DFT results

According to DFT-r2SCAN, rhombohedral Eu2PCl in R-3m, No. 166 has a shear modulus of 26.6 GPa and a Young's modulus of 64 GPa.